Simulation summary

We ran r2SCAN+rVV10 with HSE06 band edges on YSi2(10-11) [P6/mmm] on top of P(010) [Cmce] (remark: this method failed a lab check: a barrier's change between two metals on one substrate) and found that its electron barrier is 0.24 eV and its hole barrier is 0.16 eV.